DFT results

Q: What does vdW-DF2 give for SrLaSi<sub>4</sub> [I-4m2, #119]?
A: The cell volume (Z = 2) is 293.7 Å³.

Q: What does PBE+D3(BJ) give for TaSnS3Se [P3m1]?
A: The unit cell volume (Z = 1) is 128.3 Å³ and the volume per atom is 21.38 Å³.

Task: estimate the DFT-r2SCAN result for LaSO [Cmce].
Answer: unit cell volume (24 atoms) 469.4 Å³

Q: What does DFT-PBEsol give for CaZrCo<sub>2</sub> [P4/mmm, #123]?
A: The unit cell volume is 67.29 Å³ and the number of atoms in the cell is 4.

Task: estimate the DFT-r2SCAN result for Ni2TeO6 [P312].
Answer: volume of the conventional unit cell 108.4 Å³ and number of atoms in the cell 9

Q: What does r2SCAN+rVV10 give for NbSe<sub>2</sub>Br<sub>2</sub> [P-1, #2]?
A: The unit-cell volume is 260.9 Å³, the number of atoms in the cell is 10 and the volume per atom is 26.09 Å³.

Task: estimate the DFT-PBEsol result for ScPdIn2 [P4/mmm].
Answer: unit-cell volume 77.37 Å³, number of atoms in the cell 4 and volume per atom 19.34 Å³

Task: estimate the r2SCAN+U result for CrBO<sub>3</sub> [R-3c, #167].
Answer: cell volume (hexagonal axes) 260.4 Å³, number of formula units Z 6 and volume per atom 8.680 Å³

Q: What does DFT-r2SCAN give for YSc<sub>2</sub>Cu<sub>3</sub>O<sub>6</sub> [C2/m, #12]?
A: The unit-cell volume (Z = 2) is 325.0 Å³.

Task: estimate the EAM (force field) result for Co<sub>2</sub>PdPt<sub>3</sub>Ni<sub>2</sub> [Amm2, #38].
Answer: unit-cell volume (16 atoms) 204.8 Å³ and volume per atom 12.80 Å³

Task: estimate the r2SCAN+U result for Cu<sub>3</sub>VO<sub>4</sub> [Cm, #8].
Answer: cell volume V 184.3 Å³ and number of atoms in the cell 16

Q: What does DFT-PBEsol give for NaInSe<sub>2</sub> [R-3m, #166]?
A: The unit cell volume (hexagonal axes, Z = 3) is 285.9 Å³.